Simulation summary

Formula & Symmetry & System & Method & Harmonic heat capacity at 298 K by a learned potential [J/(mol K)] & measured \\
\hline
tetragonal CrTiSbO6 & P-421m & - & a learned potential, harmonic, at constant volume, without any electrons' part, on a structure that the potential relaxed and DFT didn't & 158.4 & - \\
monoclinic bismuth cobalt tin oxide Bi2CoSnO6 & C2/c & - & PET-OMat, harmonic, at constant volume, on a structure that the potential relaxed and DFT didn't & 209 & - \\
hexagonal zirconium niobium lead carbide Zr8NbPb3C6 & P63/mcm & element: Pb & a learned potential, harmonic, at constant volume, without any electrons' part, on a structure that the potential relaxed and DFT didn't & 364 & - \\
cubic Zn2Ge3O8 & P4332 & - & a learned potential, harmonic, at constant volume, without any electrons' part, on a structure that the potential relaxed and DFT didn't & 228 & - \\
rhombohedral lanthanum bismuth oxide LaBiO3 & R3c & - & a learned potential, harmonic, at constant volume, without any electrons' part, on a structure that the potential relaxed and DFT didn't & 106.5 & - \\
YScO3 & R-3 & - & a learned potential, harmonic, at constant volume, without any electrons' part, on a structure that the potential relaxed and DFT didn't & 97.0 & - \\
hexagonal calcium fluoride (CaF2) & P6/mmm & - & a learned potential, harmonic, at constant volume, without any electrons' part, on a structure that the potential relaxed and DFT didn't & 65.4 & CaF2 (Fm-3m): heat capacity 64.8 J/(mol K) (273 K) \\
triclinic Au3SbSe4 & P-1 & - & PET-MAD, harmonic, at constant volume, on a structure that the potential relaxed and DFT didn't & 192.0 & - \\
monoclinic palladium indium arsenide Pd3InAs3 & Pm & - & PET-MAD, harmonic, at constant volume, on a structure that the potential relaxed and DFT didn't & 165.9 & - \\
LaNbF7 & P21/c & - & PET-MAD, harmonic, at constant volume, on a structure that the potential relaxed and DFT didn't & 190.8 & - \\
monoclinic K4Ag4BrF15 & Cm & - & a learned potential, harmonic, at constant volume, without any electrons' part, on a structure that the potential relaxed and DFT didn't & 516 & - \\
rhombohedral FeTi2P3O12 & R3c & element: Fe & a learned potential, harmonic, at constant volume, on a structure that the potential relaxed and DFT didn't & 290 & - \\
monoclinic indium molybdenum nitride InMoN2 & C2/m & - & PET-OMat, harmonic, at constant volume, on a structure that the potential relaxed and DFT didn't & 79.6 & - \\
cubic silica (SiO2) & Ia-3 & - & a learned potential, harmonic, at constant volume, without any electrons' part, on a structure that the potential relaxed and DFT didn't & 43.5 & SiO2 (amorphous): heat capacity 45 J/(mol K) (300 K) \\
CsRuClO4 & F-43m & - & PET-MAD, harmonic, at constant volume, on a structure that the potential relaxed and DFT didn't & 141.4 & - \\
orthorhombic sodium magnesium manganese fluoride Na2MgMnF6 & Pna21 & - & a learned potential, harmonic, at constant volume, on a structure that the potential relaxed and DFT didn't & 215 & - \\
ZnRh2SiS6 & Imma & - & PET-MAD, harmonic, at constant volume, on a structure that the potential relaxed and DFT didn't & 218 & - \\
Ba2O(O2) & I41/amd & - & PET-MAD, harmonic, at constant volume, on a structure that the potential relaxed and DFT didn't & 110.5 & - \\
orthorhombic ruthenium iridium boride Ru7IrB16 & Imm2 & - & a learned potential, harmonic, at constant volume, without any electrons' part, on a structure that the potential relaxed and DFT didn't & 389 & - \\
NdNi2SbO6 & Pnma & - & PET-OMat, harmonic, at constant volume, on a structure that the potential relaxed and DFT didn't & 196 & - \\
monoclinic Zr3CO4 & P21/m & - & PET-MAD, harmonic, at constant volume, on a structure that the potential relaxed and DFT didn't & 151.2 & - \\
Ca2Gd2O5 & C2/m & - & PET-OMat, harmonic, at constant volume, on a structure that the potential relaxed and DFT didn't & 191.7 & - \\
BaZnTi2N4 & Pc & - & PET-MAD, harmonic, at constant volume, on a structure that the potential relaxed and DFT didn't & 152.8 & - \\
ZnNiZrO5 & Pbam & - & a learned potential, harmonic, at constant volume, without any electrons' part, on a structure that the potential relaxed and DFT didn't & 144.0 & - \\
Zr3Ag & Fm-3m & - & a learned potential, harmonic, at constant volume, without any electrons' part, on a structure that the potential relaxed and DFT didn't & 96.8 & - \\
orthorhombic zirconium aluminum silicide Zr2AlSi & Amm2 & element: Zr & a learned potential, harmonic, at constant volume, without any electrons' part, on a structure that the potential relaxed and DFT didn't & 88.0 & - \\
triclinic PbLa7GaAl7O24 & P1 & element: Pb & a learned potential, harmonic, at constant volume, without any electrons' part, on a structure that the potential relaxed and DFT didn't & 748 & - \\
orthorhombic zirconium gallium silicide ZrGaSi2 & Cmcm & - & PET-MAD, harmonic, at constant volume, on a structure that the potential relaxed and DFT didn't & 90.0 & - \\
orthorhombic bismuth zinc rhodium oxide BiZn2RhO5 & Cmcm & - & PET-MAD, harmonic, at constant volume, on a structure that the potential relaxed and DFT didn't & 180.0 & - \\
orthorhombic bismuth aluminum oxide BiAl3O6 & Cmc21 & - & PET-MAD, harmonic, at constant volume, on a structure that the potential relaxed and DFT didn't & 172 & - \\
Bi2SiO5 & Cmc21 & - & a learned potential, harmonic, at constant volume, without any electrons' part, on a structure that the potential relaxed and DFT didn't & 149.6 & - \\
double perovskite barium manganese tungstate (Ba2MnWO6) & Fm-3m & - & a learned potential, harmonic, at constant volume, on a structure that the potential relaxed and DFT didn't & 203 & - \\